We ran r2SCAN and r2SCAN+rVV10 on HgGeSe (Pmn2$_{1}$) and found that its refractive index n$_{a}$ (E ∥ a) is 3.485, its refractive index for polarisation parallel to the b-axis is 3.776 and its refractive index n$_{c}$ (E ∥ c) is 3.805.
We ran r2SCAN meta-GGA on Sr$_{2}$(NO$_{3}$)(OH)$_{3}$ (P-62m) and found that its n$_{o}$ is 1.670 and its refractive index n$_{c}$ (E ∥ c) is 1.590.
When Ag$_{2}$CdGeS$_{4}$ (I-42m) is calculated with r2SCAN meta-GGA, the n$_{o}$ is 2.532 and the refractive index n$_{c}$ (E ∥ c) is 2.605.
We ran r2SCAN meta-GGA on AlPS$_{4}$ (I-4) and found that its n$_{o}$ is 2.165 and its refractive index n$_{c}$ (E ∥ c) is 2.197.
When ordered MgTe$_{0.8}$S$_{0.2}$ (P3m1) is calculated with r2SCAN meta-GGA, the n$_{o}$ is 2.183 and the refractive index n$_{c}$ (E ∥ c) is 2.206.
We ran r2SCAN meta-GGA on ordered Mg$_{0.5}$Cd$_{0.5}$S (P-4m2) and found that its n$_{o}$ is 2.128 and its refractive index n$_{c}$ (E ∥ c) is 2.119.
We ran r2SCAN meta-GGA on CaSc$_{2}$HfS$_{6}$ (R3) and found that its n$_{o}$ is 2.600 and its refractive index n$_{c}$ (E ∥ c) is 2.621.
We ran r2SCAN meta-GGA on Ag$_{2}$CdSiS$_{4}$ (I-42m) and found that its n$_{o}$ is 2.410 and its refractive index n$_{c}$ (E ∥ c) is 2.444.
We ran r2SCAN and r2SCAN+rVV10 on SrS$_{2}$O$_{6}$ (R3) and found that its n$_{o}$ is 1.479 and its refractive index n$_{c}$ (E ∥ c) is 1.464.
We ran r2SCAN and r2SCAN+rVV10 on SeS (C2) and found that its index of refraction (polarization at polar angle 82° from z, azimuth 180° from x) is 2.241, its refractive index for polarisation parallel to the b-axis is 2.322 and its index of refraction (polarization at polar angle 8° from z, azimuth 0° from x) is 2.956.
When Sr$_{2}$MgBiSb (Cmc2$_{1}$) is calculated with r2SCAN and r2SCAN+rVV10, the refractive index n$_{a}$ (E ∥ a) is 3.029, the refractive index for polarisation parallel to the b-axis is 2.966 and the refractive index n$_{c}$ (E ∥ c) is 3.000.
We ran r2SCAN meta-GGA on orthorhombic ZnSiN$_{2}$ (Pna2$_{1}$) and found that its refractive index n$_{a}$ (E ∥ a) is 2.167, its refractive index for polarisation parallel to the b-axis is 2.196 and its refractive index n$_{c}$ (E ∥ c) is 2.207. In the lab, ZnSiN2 (Pna21) shows a refractive index of 2.18 (film, at 676.4 nm, in the basal plane, TM guided mode, assumed to be n_y) and a refractive index of 2.205 (film, at 676.4 nm, along c, TE max guided mode, assumed to be n_z).
We ran r2SCAN meta-GGA on NbOBr$_{2}$ (C2) and found that its index of refraction (polarization at polar angle 75° from z, azimuth 0° from x) is 2.045, its refractive index for polarisation parallel to the b-axis is 2.303 and its refractive index n$_{c}$ (E ∥ c) is 2.607.
We ran r2SCAN and r2SCAN+rVV10 on ordered In$_{0.5}$Al$_{0.5}$Sb (I-42d) and found that its n$_{o}$ is 3.476 and its refractive index n$_{c}$ (E ∥ c) is 3.443.
We ran r2SCAN meta-GGA on W2SeS3 (P-6m2) and found that its n$_{o}$ is 3.697 and its refractive index n$_{c}$ (E ∥ c) is 2.383.
We ran r2SCAN meta-GGA on LaInO$_{3}$ (P6$_{3}$cm) and found that its n$_{o}$ is 2.046 and its refractive index n$_{c}$ (E ∥ c) is 2.044.
When Na$_{2}$NiO$_{2}$ (Cmc2$_{1}$) is calculated with r2SCAN and r2SCAN+U, the refractive index n$_{a}$ (E ∥ a) is 2.210, the refractive index for polarisation parallel to the b-axis is 1.878 and the refractive index n$_{c}$ (E ∥ c) is 1.884.
When Na$_{3}$La$_{2}$(BO$_{3}$)$_{3}$ (Amm2) is calculated with r2SCAN meta-GGA, the refractive index n$_{a}$ (E ∥ a) is 1.752, the refractive index for polarisation parallel to the b-axis is 1.726 and the refractive index n$_{c}$ (E ∥ c) is 1.729.
When BaSb (P-6m2) is calculated with r2SCAN meta-GGA, the n$_{o}$ is 2.554 and the refractive index n$_{c}$ (E ∥ c) is 4.166.
We ran r2SCAN and r2SCAN+rVV10 on AgGaGeSe4 (I-4) and found that its n$_{o}$ is 2.684 and its refractive index n$_{c}$ (E ∥ c) is 2.707.
We ran r2SCAN meta-GGA on BaSrMgP2 (Cmc21) and found that its refractive index n$_{a}$ (E ∥ a) is 2.743, its refractive index for polarisation parallel to the b-axis is 2.661 and its refractive index n$_{c}$ (E ∥ c) is 2.737.
We ran r2SCAN and r2SCAN+rVV10 on Mg$_{3}$Si$_{2}$O$_{5}$(OH)$_{4}$ (P31m) and found that its n$_{o}$ is 1.567 and its refractive index n$_{c}$ (E ∥ c) is 1.561. Experiment gives Mg3Si2O5(OH)4 (antigorite) a refractive index of 1.57 (single crystal, at 589 nm, mean index). Experiment gives Mg3Si2O5(OH)4 (serpentine) a refractive index of 1.555 (at 589 nm, aggregate mean).